Simulation summary

formula  space group  functional  remark  result
AlB2-type vanadium diboride  P6/mmm  BEEF-vdW  -  volume of the unit cell (Z = 1) 23.52 Å³
trigonal In1 O6 Pa2  P$\bar{3}$m1  r²SCAN+rVV10  -  volume of the unit cell (Z = 2) 252.0 Å³
trigonal H8 K2 Si1 Zn1  P3m1  PBE+D3(BJ)  -  unit cell volume (Z = 1) 206.7 Å³
KInTe  Cmcm  PET-OMat-S (machine-learned potential)  -  unit cell volume 460.3 Å³; number of formula units Z 4
rhombohedral Ga2 H8 K1 Li1  R$\bar{3}$  DFT (r2SCAN)  -  volume of the unit cell (hexagonal axes) 463.7 Å³; number of formula units Z 3; volume per atom 12.88 Å³
orthorhombic Ge1 O6 Pb2  C222  MACE-MPA-0 (machine-learned potential)  -  unit cell volume 424.8 Å³; number of atoms in the cell 18
monoclinic Co1 Fe3 Pt3  Cm  EAM (force field)  -  unit cell volume (14 atoms) 174.1 Å³
hexagonal Al4 Cu1 H3 O8  P$\bar{6}$m2  DFT (r2SCAN)  -  unit cell volume 131.0 Å³; number of formula units Z 1; volume per atom 8.190 Å³
tetragonal Ca1 Cl4 F4 Sr3  P4mm  DFT (r2SCAN)  -  cell volume 229.4 Å³; number of formula units Z 1; volume per atom 19.12 Å³
Ti4SiC2N3  R3m  DFT (r2SCAN)  -  cell volume V (hexagonal axes, 30 atoms) 284.3 Å³
tetragonal Ir1 Ni1 Rh2  P4mm  DFT (r2SCAN)  -  unit cell volume (4 atoms) 52.36 Å³; volume per atom 13.09 Å³
monoclinic Al1 As2 B4 N3  Cm  GFN1-xTB (tight binding)  doubtful: it relaxed to a cell whose proportions differ from the given one's by over 8%  cell volume V 243.8 Å³; number of atoms in the cell 20